DFT results

r2SCAN+rVV10 with HSE06 band edges predicts that a F vacancy defect (Vac_F) in tetragonal AsF5 (space group I4/m, tetragonal) (Wyck. 8h, x/a = 0.07, y/b = 0.26, z/c = 0, allowed chemical potentials that minimize the defect's E_f) (remark: By its imaginary polar vibration the perfect crystal would distort at 0 K, and these numbers are for the undistorted form) has an energy of defect formation with the Fermi level at the gap centre of 0.59 eV. PBEsol gives ScCuGa4 (space group I4/mmm) a total magnetic moment per atom of 0.00 Bohr magnetons per atom. r²SCAN gives the orthorhombic TaSn2 (010) surface (space group Fddd, orthorhombic) (top layer half a plane of Ta2Sn2, then Sn) an outward shift δz of outer Sn atoms with respect to mid-slab of 0.17 Å and an outward shift δz of outer Ta atoms with respect to mid-slab of -0.14 Å. HSE06 + spin-orbit coupling gives Si0.40625Ge0.59375/Ge on Si0.4375Ge0.5625(001) a conduction band offset of Ge with respect to Si0.40625Ge0.59375 of 0.158 eV, a valence band offset of Si0.40625Ge0.59375 with respect to Ge of -0.422 eV, a calculated E_g(Si0.40625Ge0.59375) of 0.952 eV and a calculated E_g(Ge) of 0.688 eV. r²SCAN gives Si at infinite dilution in L10 FePt (space group P4/mmm, tetragonal) (remark: it replaces Fe; with a chemical potential of -0.43 eV for the replaced atom) a heat of solution ΔH_sol from the pure element of -1.26 eV. r²SCAN gives cubic Re3As7 (space group Im-3m, cubic) an intrinsic resistivity at 300 K of 440.0 uOhm cm. r²SCAN gives orthorhombic Y2TiCo2 (space group Immm, orthorhombic) a plasma frequency of 2.68 eV, an RMS Fermi velocity of 2.79 ×10⁵ m/s, a product of electrical resistivity ρ and carrier mean free path λ of 20.8 ×10⁻¹⁶ Ω m², a smallest intraband plasma frequency of 1.66 eV, a plasma frequency along the direction where it is highest of 3.38 eV and a ρλ product along the best axis of 13.3 ×10⁻¹⁶ Ω m². PBEsol+DMFT gives tetragonal Ir2Co3 (space group I4/mmm, tetragonal) a maximum dynamically screened moment of a d shell in the paramagnetic state of 1.104 Bohr magnetons, a maximum equal-time d-shell moment of 1.705 Bohr magnetons and a mass enhancement m*/m of 2.375. r2SCAN's bands fitted to HSE06's (without spin-orbit coupling) gives GaAs (temperature: 300, bands: hse06, carriers: electrons, doping: 18) a HSE06 energy gap E_g of the underlying band structure of 1.38 eV. r²SCAN gives monoclinic BaZrGeO5 (space group C2/c, monoclinic) an electron effective mass along b of 0.56 m_0, an electron effective mass along an axis tilted 4 degrees from [101] of 0.58 m_0 and an effective mass of electrons in the [10−1] direction of 0.74 m_0. HSE06 gives monoclinic Nd(SH)2Cl (space group P21/m, monoclinic) (remark: 4f levels left out) a calculated band-gap energy of 3.59 eV. PBEsol predicts that HfNbRuN3 (space group P312) has a softest optical mode frequency at q = 0 (negative if unstable) of -69.16 cm^-1. HISS gives the (100) surface of LaCoSb2 (space group P4/nmm) (10.9 Å film) (remark: doubtful) an E_vac − E_F of 3.92 eV. r2SCAN+rVV10 predicts that Pm-3m YPt3(111) on I4/mcm Ta5Si3(101) has a work of separation W_sep of 3.92 J m-2, a minimum interfacial distance of 2.42 Å and a ΔΦ (YPt3 relative to Ta5Si3) of 0.08 eV. r²SCAN gives hexagonal BaYbSi4N7 (space group P63mc, hexagonal) (T = 300 K) a single-grain lattice thermal conductivity κ_l (a axis, 100 nm grain) of 5.3 W/m·K, a b-axis κ_ph within one 100 nm crystallite of 5.3 W/m·K and a lattice thermal conductivity κ_L of an individual 100 nm crystallite along the c axis of 5.7 W/m·K. r²SCAN gives cubic VMn2Ir (space group Fm-3m, cubic) a calculated band-gap energy of 0.00 eV. r2SCAN+rVV10 predicts that hexagonal SrAgBi (space group P63/mmc, hexagonal) (remark: metallic, and in good metals electrons carry most of the heat) has a Pugh's ratio B/G of 1.62, a longitudinal wave speed c_L of 3.24 km s⁻¹, a S-wave velocity V_S of 1.89 km s⁻¹, an average sound velocity of 2.09 km s⁻¹, a θ_Debye of 202 K and a minimum lattice thermal conductivity of 0.41 W/m·K. HSE06 predicts that Heusler MnRh2Si has an electronic density of states near the Fermi level (within about 0.2 eV) of 0.231 states/eV per atom, a spin polarisation near the Fermi level of 86.89 % and a largest single-site spin moment (m_max) of 4.133 Bohr magnetons. MACE-MPA-0 (machine-learned potential) predicts that InGa4Sb5 (space group I-4) has a formation energy of -0.15 eV/atom. r2SCAN+rVV10 predicts that the (101) surface of BaCdSb2 (space group Pnma) has a surface formation energy of 0.66 J m-2. r2SCAN+rVV10 gives rhombohedral Sr2PdGa (space group R3m, rhombohedral) an EFG V_zz (Pd) of 7.68 ×10²¹ V/m², a η_Q(Pd) of 0.00, an absolute value of eQV_zz/h at the palladium nucleus of 123 MHz, a highest nuclear quadrupole resonance frequency of palladium of 36.8 MHz, an EFG V_zz (Ga) of 7.91 ×10²¹ V/m² and a η_Q(Ga) of 0.00. HSE06 predicts that triclinic C24H36N2O6S2 (space group P-1, triclinic) has a calculated minimum vertical gap between the valence and conduction bands of 2.95 eV and a calculated band gap with SOC of 2.94 eV. r2SCAN+rVV10 predicts that tetragonal AgTe2Se3 (space group I4/mmm, tetragonal) has a N(E_F) of 0.45 per eV per atom. rMGGAC predicts that cubic Li3AsO4 (space group P-43n, cubic) (+3% (001) biaxial strain) has an energy at which optical absorption first reaches 10 per micrometre of 6.008 eV, a reflectance at 589 nm of 6.329 %, a n at 589 nm of 1.672, an Im(ñ) at 589 nm of 0.000, a n at 193 nm of 2.027 and an Im(ñ) at 193 nm of 0.255.